Computed values

Calculations on the Mn-Ni-In compound MnNi4In (space group #186) with r2SCAN yield a unit cell volume (Z = 2) of 152.5 Å³ and a volume per atom of 12.71 Å³. Calculations on Ta5S2 (space group I4/mmm) with r2SCAN+rVV10 yield a unit cell volume of 237.7 Å³, a number of atoms in the cell of 14 and a volume per atom of 16.98 Å³. With PBEsol, we obtain for Fe2Co3Ni3 (space group P4mm) a unit cell volume of 84.46 Å³ and a number of formula units Z of 1. Calculations on Ag2AuSbTe4 (space group #121) with r2SCAN yield a unit cell volume (16 atoms) of 524.8 Å³ and a volume per atom of 32.80 Å³. With PBEsol, we obtain for the Li-Rh compound LiRh (space group #187) a unit cell volume (Z = 1) of 26.20 Å³. Calculations on CsRbLiSb (cesium rubidium lithium antimonide) (space group #11) with PBEsol yield a unit cell volume (Z = 2) of 318.4 Å³. Calculations on CsGaS2-mC64 (space group #15) with r2SCAN yield a unit cell volume of 1829 Å³, a number of formula units Z of 16 and a volume per atom of 28.58 Å³. Calculations on RbAg2TaBr8 (rubidium silver tantalum bromide) (space group #2) with r2SCAN+rVV10 yield a unit cell volume of 383.2 Å³ and a number of atoms in the cell of 12. Calculations on GeSi9 (space group I-4m2) with PBE yield a unit cell volume of 414.8 Å³ and a number of formula units Z of 2. Calculations on LaRu2Si2N (space group #139) with HISS yield a unit cell volume (12 atoms) of 188.0 Å³. Calculations on the V-Co-Ni-Cu compound V4CoNi3Cu4 (space group #10) with r2SCAN yield a unit cell volume of 278.2 Å³ and a number of atoms in the cell of 24. With PBE, we obtain for Cs3NaF4 (cesium sodium fluoride) (space group #221) a unit cell volume of 207.3 Å³ and a number of formula units Z of 1.